Crystal	Symmetry	Method	Result
NiAu5Ga4	C2/m	DFT (r2SCAN)	E_hull 30 meV atom⁻¹; cohesion energy 3.51 eV atom⁻¹; electronic density of states at the Fermi level N(EF) 0.35 per eV per atom; bare Sommerfeld coefficient 8.2 mJ/(mol K²); volumetric mass density 12.6 g/cm3; ΔEf with SOC -0.200 eV atom⁻¹
tetragonal Pr5GeSi2	#140	DFT (r2SCAN)	E_hull 1 meV atom⁻¹; electronic density of states at the Fermi level N(EF) 0.62 per eV per atom; bare Sommerfeld coefficient 11.68 mJ/(mol K²); volumetric mass density 6.28 g/cm3; total moment (4f moments not included) 0.97 μB per formula unit
TaNi4P2	P42/mnm	DFT (r2SCAN)	E_hull 2 meV atom⁻¹; cohesion energy 5.36 eV atom⁻¹; electronic density of states at the Fermi level N(EF) 0.62 per eV per atom; bare Sommerfeld coefficient 10.22 mJ/(mol K²); volumetric mass density 9.85 g/cm3; ΔEf with SOC -0.598 eV atom⁻¹
monoclinic CsCr5Te8	#12	r²SCAN+rVV10	E_hull 0.0 meV atom⁻¹; cohesion energy 3.42 eV atom⁻¹; electronic density of states at the Fermi level N(EF) 0.21 per eV per atom; bare Sommerfeld coefficient 7.0 mJ/(mol K²); volumetric mass density 6.10 g/cm3; ΔEf with SOC -0.586 eV atom⁻¹
orthorhombic Ni7Ge4	#44	DFT (r2SCAN)	E_hull 26 meV atom⁻¹; cohesion energy 4.61 eV atom⁻¹; electronic density of states at the Fermi level N(EF) 0.52 per eV per atom; bare Sommerfeld coefficient 13.3 mJ/(mol K²); volumetric mass density 8.80 g/cm3
orthorhombic Ti6Pd5Cu	#71	DFT (r2SCAN)	E_hull 47 meV atom⁻¹; cohesion energy 4.84 eV atom⁻¹; electronic density of states at the Fermi level N(EF) 0.80 per eV per atom; bare Sommerfeld coefficient 22.8 mJ/(mol K²); volumetric mass density 8.02 g/cm3
monoclinic FeNi8B2	#12	DFT (r2SCAN)	E_hull 106 meV atom⁻¹; cohesion energy 5.04 eV atom⁻¹; electronic density of states at the Fermi level N(EF) 0.69 per eV per atom; bare Sommerfeld coefficient 17.8 mJ/(mol K²); volumetric mass density 8.34 g/cm3
Ba2RuOsO6	R-3m	DFT (r2SCAN)	E_hull 7 meV atom⁻¹; cohesion energy 5.57 eV atom⁻¹; electronic density of states at the Fermi level N(EF) 0.25 per eV per atom; bare Sommerfeld coefficient 6.0 mJ/(mol K²); volumetric mass density 8.04 g/cm3; ΔEf with SOC -2.018 eV atom⁻¹
tetragonal TaMnRu2	#123	DFT (r2SCAN)	E_hull 0.0 meV atom⁻¹; cohesion energy 6.34 eV atom⁻¹; electronic density of states at the Fermi level N(EF) 0.41 per eV per atom; bare Sommerfeld coefficient 3.84 mJ/(mol K²); volumetric mass density 12.39 g/cm3; ΔEf with SOC -0.398 eV atom⁻¹
AuSb	P63/mmc	DFT (r2SCAN)	E_hull 60 meV atom⁻¹; cohesion energy 2.97 eV atom⁻¹; electronic density of states at the Fermi level N(EF) 0.42 per eV per atom; bare Sommerfeld coefficient 1.98 mJ/(mol K²); volumetric mass density 11.16 g/cm3; ΔEf with SOC 0.011 eV atom⁻¹
tetragonal Sr2Al7Sn	#115	DFT (r2SCAN)	E_hull 51 meV atom⁻¹; cohesion energy 3.44 eV atom⁻¹; electronic density of states at the Fermi level N(EF) 0.24 per eV per atom; bare Sommerfeld coefficient 5.7 mJ/(mol K²); volumetric mass density 3.43 g/cm3; ΔEf with SOC -0.238 eV atom⁻¹
orthorhombic Mg2PtAg	#47	DFT (r2SCAN)	E_hull 25 meV atom⁻¹; cohesion energy 3.55 eV atom⁻¹; electronic density of states at the Fermi level N(EF) 0.30 per eV per atom; bare Sommerfeld coefficient 2.84 mJ/(mol K²); volumetric mass density 8.70 g/cm3; ΔEf with SOC -0.537 eV atom⁻¹
tetragonal PbLaO	#129	DFT (r2SCAN)	E_hull 0.0 meV atom⁻¹; cohesion energy 5.54 eV atom⁻¹; electronic density of states at the Fermi level N(EF) 0.21 per eV per atom; bare Sommerfeld coefficient 1.50 mJ/(mol K²); volumetric mass density 8.26 g/cm3; ΔEf with SOC -2.367 eV atom⁻¹
Lu2RuRh	Fm-3m	DFT (r2SCAN)	E_hull 0.0 meV atom⁻¹; cohesion energy 5.86 eV atom⁻¹; electronic density of states at the Fermi level N(EF) 0.43 per eV per atom; bare Sommerfeld coefficient 4.08 mJ/(mol K²); volumetric mass density 12.57 g/cm3
tetragonal Y2Pd3PtSi4	#115	DFT (r2SCAN)	E_hull 61 meV atom⁻¹; cohesion energy 5.46 eV atom⁻¹; electronic density of states at the Fermi level N(EF) 0.42 per eV per atom; bare Sommerfeld coefficient 10.0 mJ/(mol K²); volumetric mass density 7.83 g/cm3; ΔEf with SOC -0.967 eV atom⁻¹
tetragonal Sc5Al2As	#140	DFT (r2SCAN)	E_hull 86 meV atom⁻¹; cohesion energy 4.37 eV atom⁻¹; electronic density of states at the Fermi level N(EF) 0.61 per eV per atom; bare Sommerfeld coefficient 11.60 mJ/(mol K²); volumetric mass density 3.57 g/cm3
YZn11Si	C2/m	DFT (r2SCAN)	E_hull 74 meV atom⁻¹; cohesion energy 2.06 eV atom⁻¹; electronic density of states at the Fermi level N(EF) 0.23 per eV per atom; bare Sommerfeld coefficient 7.0 mJ/(mol K²); volumetric mass density 7.04 g/cm3
tetragonal Mn2AgAl3	#123	DFT (r2SCAN)	E_hull 19 meV atom⁻¹; cohesion energy 3.58 eV atom⁻¹; electronic density of states at the Fermi level N(EF) 0.34 per eV per atom; bare Sommerfeld coefficient 4.80 mJ/(mol K²); volumetric mass density 5.66 g/cm3
tetragonal ScMnPd6	#123	DFT (r2SCAN)	E_hull 10 meV atom⁻¹; cohesion energy 4.59 eV atom⁻¹; electronic density of states at the Fermi level N(EF) 0.82 per eV per atom; bare Sommerfeld coefficient 15.44 mJ/(mol K²); volumetric mass density 10.03 g/cm3
orthorhombic Mn3FeAs2	#72	DFT (r2SCAN)	E_hull 16 meV atom⁻¹; cohesion energy 3.69 eV atom⁻¹; electronic density of states at the Fermi level N(EF) 0.31 per eV per atom; bare Sommerfeld coefficient 4.38 mJ/(mol K²); volumetric mass density 6.81 g/cm3
monoclinic NiTi2S4	#12	DFT (r2SCAN)	E_hull 8 meV atom⁻¹; cohesion energy 5.03 eV atom⁻¹; electronic density of states at the Fermi level N(EF) 0.32 per eV per atom; bare Sommerfeld coefficient 5.25 mJ/(mol K²); volumetric mass density 4.12 g/cm3
orthorhombic La3Rh2Pd2Ge4	#71	DFT (r2SCAN)	E_hull 76 meV atom⁻¹; cohesion energy 5.16 eV atom⁻¹; electronic density of states at the Fermi level N(EF) 0.60 per eV per atom; bare Sommerfeld coefficient 15.5 mJ/(mol K²); volumetric mass density 8.11 g/cm3
orthorhombic Sr2Rh3Ga5	#72	DFT (r2SCAN)	E_hull 58 meV atom⁻¹; cohesion energy 4.08 eV atom⁻¹; electronic density of states at the Fermi level N(EF) 0.50 per eV per atom; bare Sommerfeld coefficient 11.8 mJ/(mol K²); volumetric mass density 7.22 g/cm3
tetragonal Hf2MnB2	#127	DFT (r2SCAN)	E_hull 63 meV atom⁻¹; cohesion energy 6.30 eV atom⁻¹; electronic density of states at the Fermi level N(EF) 0.28 per eV per atom; bare Sommerfeld coefficient 3.30 mJ/(mol K²); volumetric mass density 11.71 g/cm3; ΔEf with SOC -0.641 eV atom⁻¹